Cd$_3$Se$_2$S (Cc, #9), interstitial H atom by a hydrogen-like model (on r2SCAN+rVV10's band mass) (remark: a hydrogen-like estimate) => defect's deepest level by HSE06, from the nearer band edge 0.02 eV